Simulation summary

brannerite-type MnV2O6 (C2/m), at 600 K; r²SCAN+U; frequency below which heat is carried (50%) 134 cm-1; frequency below which heat is carried (90%) 688 cm-1
WAl12 (Im-3), temperature: 300 K; r²SCAN; frequency below which heat is carried (50%) 78 cm-1; frequency below which heat is carried (90%) 244 cm-1
La2InSbO7 (Imma), at 600 K; r²SCAN; frequency below which heat is carried (50%) 56 cm-1; frequency below which heat is carried (90%) 223 cm-1
MgB2C2 (Pnnm), temperature: 300 K; r²SCAN; frequency below which heat is carried (50%) 293 cm-1; frequency below which heat is carried (90%) 682 cm-1
CoP2O6 (C2/c), temperature: 600 K; r²SCAN+U; frequency below which heat is carried (90%) 563 cm-1
Ca4PtO6 (R-3c), temperature: 300 K; r²SCAN; frequency below which heat is carried (50%) 75 cm-1; frequency below which heat is carried (90%) 246 cm-1
SrCa4Te5 (I4/mmm), at 300 K; r²SCAN+rVV10; frequency below which heat is carried (50%) 45 cm-1; frequency below which heat is carried (90%) 93 cm-1
ZnInGaSe4 (I-4), temperature: 600 K; r²SCAN+rVV10; frequency below which heat is carried (50%) 37 cm-1; frequency below which heat is carried (90%) 75 cm-1
PdTiF6 (R-3), at 600 K; r²SCAN; frequency below which heat is carried (50%) 48 cm-1; frequency below which heat is carried (90%) 151 cm-1
La3Si2O8Cl (C2/c), temperature: 600 K; r²SCAN; frequency below which heat is carried (50%) 66 cm-1; frequency below which heat is carried (90%) 544 cm-1
Tm2CdS4 (Fd-3m), temperature: 300 K; r²SCAN; frequency below which heat is carried (50%) 29 cm-1; frequency below which heat is carried (90%) 89 cm-1
β-WB (Cmcm), at 600 K; r²SCAN; frequency below which heat is carried (50%) 106 cm-1; frequency below which heat is carried (90%) 174 cm-1
Cs3TaSe4 (Pnma), temperature: 300 K; r²SCAN+rVV10; frequency below which heat is carried (50%) 20 cm-1; frequency below which heat is carried (90%) 64 cm-1
ErCrTeO6 (P-31c), temperature: 600 K; r²SCAN+U; frequency below which heat is carried (50%) 70 cm-1; frequency below which heat is carried (90%) 251 cm-1
LiRhS2 (P-3m1), temperature: 600 K; r²SCAN; frequency below which heat is carried (50%) 116 cm-1; frequency below which heat is carried (90%) 177 cm-1
ordered BeTe0.75Se0.25 (P-4m2), temperature: 300 K; r²SCAN; frequency below which heat is carried (50%) 75 cm-1; frequency below which heat is carried (90%) 127 cm-1